DFT results

Ba-Au-Ga compound BaAu5Ga2 [Pnma]
functional: r²SCAN
barium 5p occupation number per atom: 6.0
Ba 5p-band center vs. EF (occupied states): -13.67 eV
gold 5d occupation number per atom: 9.7
Au 5d-band center vs. EF (occupied states): -4.68 eV
gallium 4s occupation number per atom: 1.4
Ga 4s-band center vs. EF (occupied states): -6.83 eV

nickel copper boride (Ni8CuB2) [C2/m]
functional: r²SCAN
nickel 3d occupation number per atom: 8.8
Ni 3d-band center vs. EF (occupied states): -1.93 eV
copper 3d occupation number per atom: 9.7
Cu 3d-band center vs. EF (occupied states): -2.93 eV
boron 2p occupation number per atom: 2.8
B 2p-band center vs. EF (occupied states): -4.74 eV

ordered AmSe1.75S0.25 [P1]
functional: r²SCAN
americium 6d occupation number per atom: 1.9
americium 5f occupation number per atom: 6.5
Am 5f-band center vs. EF (occupied states): -0.64 eV
selenium 4p occupation number per atom: 4.2
Se 4p-band center vs. EF (occupied states): -2.89 eV
sulfur 3p occupation number per atom: 4.5

lithium rhodium germanide (LiRh2Ge) [Fm-3m]
functional: r²SCAN
rhodium 4d occupation number per atom: 8.5
Rh 4d-band center vs. EF (occupied states): -2.46 eV
germanium 4s occupation number per atom: 1.3
Ge 4s-band center vs. EF (occupied states): -9.64 eV
germanium 4p occupation number per atom: 2.8
Ge 4p-band center vs. EF (occupied states): -4.17 eV

ordered Mn5Ge1.5Si1.5 [P-62m]
functional: r²SCAN
silicon 3p occupation number per atom: 3.2
Si 3p-band center vs. EF (occupied states): -4.17 eV

YIrIn4 [Pmma]
functional: r²SCAN
indium 5p occupation number per atom: 2.1
In 5p-band center vs. EF (occupied states): -3.98 eV

H8O8PbSr2 [P21/c]
functional: r²SCAN
hydrogen 1s occupation number per atom: 0.3
normalized first moment of the occupied H 1s projected density of states about the VBM: -4.74 eV

Au-Zn-In compound Au4ZnIn [Imma]
functional: r²SCAN
gold 5d occupation number per atom: 9.7
Au 5d-band center vs. EF (occupied states): -4.65 eV
zinc 3d occupation number per atom: 10
Zn 3d-band center vs. EF (occupied states): -7.61 eV
indium 5s occupation number per atom: 1.3
In 5s-band center vs. EF (occupied states): -5.88 eV

Ti-Rh-Zn compound Ti5Rh4Zn [P4/mmm]
functional: r²SCAN
titanium 3d occupation number per atom: 2.8
Ti 3d-band center vs. EF (occupied states): -2.53 eV
rhodium 4d occupation number per atom: 8.3
Rh 4d-band center vs. EF (occupied states): -3.59 eV
zinc 3d occupation number per atom: 9.9
Zn 3d-band center vs. EF (occupied states): -7.56 eV

KNa2P3O6N3H3·2H2O [P-1]
functional: r²SCAN
potassium 3p occupation number per atom: 6.0
normalized first moment of the occupied K 3p projected density of states about the VBM: -11.49 eV
phosphorus 3p occupation number per atom: 1.3
normalized first moment of the occupied P 3p projected density of states about the VBM: -5.39 eV
oxygen 2p occupation number per atom: 5.1
normalized first moment of the occupied O 2p projected density of states about the VBM: -2.52 eV

Sc3Ga2Al [Cmmm]
functional: r²SCAN
aluminum 3p occupation number per atom: 2.3
Al 3p-band center vs. EF (occupied states): -2.87 eV

Y2Zn16Ga [R3m]
functional: r²SCAN
gallium 4p occupation number per atom: 3.5
Ga 4p-band center vs. EF (occupied states): -3.72 eV

Zr4ZnAs [P4/mcc]
functional: r²SCAN
zirconium 4d occupation number per atom: 3.2
Zr 4d-band center vs. EF (occupied states): -1.39 eV
zinc 3d occupation number per atom: 9.9
Zn 3d-band center vs. EF (occupied states): -7.04 eV
arsenic 4s occupation number per atom: 1.5
As 4s-band center vs. EF (occupied states): -11.93 eV

I4LiO12Tl [P-1]
functional: r²SCAN+rVV10
oxygen 2p occupation number per atom: 4.9
normalized first moment of the occupied O 2p projected density of states about the VBM: -2.33 eV

MgPt3Sn5 [C2/c]
functional: r²SCAN
platinum 5d occupation number per atom: 9.1
Pt 5d-band center vs. EF (occupied states): -3.99 eV
tin 5s occupation number per atom: 1.5
Sn 5s-band center vs. EF (occupied states): -7.70 eV
tin 5p occupation number per atom: 2.6
Sn 5p-band center vs. EF (occupied states): -3.77 eV

La-Hf-Cu compound LaHfCu [P4/nmm]
functional: r²SCAN
lanthanum 5d occupation number per atom: 2.4
La 5d-band center vs. EF (occupied states): -1.19 eV
lanthanum 4f occupation number per atom: 0.1
La 4f-band center vs. EF (occupied states): -1.00 eV
hafnium 5d occupation number per atom: 3.1
Hf 5d-band center vs. EF (occupied states): -1.82 eV

SrCaYBiO6 [P222]
functional: r²SCAN
oxygen 2p occupation number per atom: 5.1
normalized first moment of the occupied O 2p projected density of states about the VBM: -1.37 eV

Cl2Cu3F6Ge [C2/m]
functional: r²SCAN+U
copper 3d occupation number per atom: 9.7
Cu 3d-band center vs. EF (occupied states): -2.20 eV
germanium 4s occupation number per atom: 0.5
Ge 4s-band center vs. EF (occupied states): -9.89 eV
germanium 4p occupation number per atom: 0.7
Ge 4p-band center vs. EF (occupied states): -7.14 eV

calcium palladium antimonide (Ca3Pd2Sb3) [Cmcm]
functional: r²SCAN
palladium 4d occupation number per atom: 9.5
Pd 4d-band center vs. EF (occupied states): -3.16 eV
antimony 5s occupation number per atom: 1.7
Sb 5s-band center vs. EF (occupied states): -9.70 eV
antimony 5p occupation number per atom: 4.2
Sb 5p-band center vs. EF (occupied states): -2.93 eV

Ce-Tc-Cu compound Ce2Tc3Cu [C2/m]
functional: r²SCAN
copper 3d occupation number per atom: 9.6
Cu 3d-band center vs. EF (occupied states): -3.43 eV

Y-Mg-Ni compound YMgNi10 [Pmmm]
functional: r²SCAN
yttrium 4d occupation number per atom: 2.3
Y 4d-band center vs. EF (occupied states): -2.84 eV
nickel 3d occupation number per atom: 8.9
Ni 3d-band center vs. EF (occupied states): -1.99 eV

CaNaO12ScSi4Zn [C2]
functional: r²SCAN
zinc 3d occupation number per atom: 10
normalized first moment of the occupied Zn 3d projected density of states about the VBM: -3.58 eV
scandium 3d occupation number per atom: 1.2
normalized first moment of the occupied Sc 3d projected density of states about the VBM: -3.08 eV
silicon 3p occupation number per atom: 0.9
normalized first moment of the occupied Si 3p projected density of states about the VBM: -4.57 eV

La2Zn4Al3Sn [P-4m2]
functional: r²SCAN
lanthanum 5d occupation number per atom: 2.5
La 5d-band center vs. EF (occupied states): -2.24 eV
lanthanum 4f occupation number per atom: 0.2
La 4f-band center vs. EF (occupied states): -1.54 eV
zinc 3d occupation number per atom: 9.9
Zn 3d-band center vs. EF (occupied states): -7.72 eV

potassium thallium protactinium selenide (K3TlPa2Se6) [C2/m]
functional: r²SCAN+rVV10
potassium 3p occupation number per atom: 6.0
normalized first moment of the occupied K 3p projected density of states about the VBM: -14.55 eV
thallium 6s occupation number per atom: 1.9
normalized first moment of the occupied Tl 6s projected density of states about the VBM: -4.73 eV
thallium 6p occupation number per atom: 1.0
protactinium 6d occupation number per atom: 2.4

RaCrP2O7 [P-1]
functional: r²SCAN+U
chromium 3d occupation number per atom: 4.4
normalized first moment of the occupied Cr 3d projected density of states about the VBM: -1.24 eV
phosphorus 3p occupation number per atom: 1.1
normalized first moment of the occupied P 3p projected density of states about the VBM: -7.31 eV
oxygen 2p occupation number per atom: 5.1
normalized first moment of the occupied O 2p projected density of states about the VBM: -4.95 eV

La4BiSb2N2 [C2/m]
functional: r²SCAN+rVV10
lanthanum 5d occupation number per atom: 1.8
La 5d-band center vs. EF (occupied states): -2.53 eV
lanthanum 4f occupation number per atom: 0.2
La 4f-band center vs. EF (occupied states): -1.66 eV
bismuth 6s occupation number per atom: 1.7
Bi 6s-band center vs. EF (occupied states): -10.55 eV

vanadium bromide (VBr2) [P-3m1]
functional: r²SCAN+U+rVV10
vanadium 3d occupation number per atom: 3.7
normalized first moment of the occupied V 3d projected density of states about the VBM: -0.88 eV
bromine 4p occupation number per atom: 5.4
normalized first moment of the occupied Br 4p projected density of states about the VBM: -3.30 eV

thallium scandium vanadium selenide (Tl3Sc2VSe6) [C2/m]
functional: r²SCAN+rVV10
selenium 4p occupation number per atom: 4.7
Se 4p-band center vs. EF (occupied states): -2.93 eV

FeLaNiO6Zn [Cm]
functional: r²SCAN+U
lanthanum 5d occupation number per atom: 1.2
La 5d-band center vs. EF (occupied states): -3.57 eV
lanthanum 4f occupation number per atom: 0.2
La 4f-band center vs. EF (occupied states): -2.49 eV
zinc 3d occupation number per atom: 9.9
Zn 3d-band center vs. EF (occupied states): -5.20 eV

Cs3LaY2Se6 [C2/m]
functional: r²SCAN+rVV10
cesium 5p occupation number per atom: 6.0
normalized first moment of the occupied Cs 5p projected density of states about the VBM: -8.12 eV
lanthanum 5d occupation number per atom: 1.7
lanthanum 4f occupation number per atom: 0.2
normalized first moment of the occupied La 4f projected density of states about the VBM: -0.75 eV
yttrium 4d occupation number per atom: 1.7

AlFe2GaPt2Ti2 [P-4m2]
functional: r²SCAN
gallium 4s occupation number per atom: 1.2
Ga 4s-band center vs. EF (occupied states): -7.65 eV
gallium 4p occupation number per atom: 2.7
Ga 4p-band center vs. EF (occupied states): -3.81 eV
aluminum 3p occupation number per atom: 2.6
Al 3p-band center vs. EF (occupied states): -3.78 eV

Y6NiTe5 [C2/m]
functional: r²SCAN+rVV10
yttrium 4d occupation number per atom: 2.1
Y 4d-band center vs. EF (occupied states): -2.53 eV
nickel 3d occupation number per atom: 8.7
Ni 3d-band center vs. EF (occupied states): -2.16 eV
tellurium 5s occupation number per atom: 1.7
Te 5s-band center vs. EF (occupied states): -12.24 eV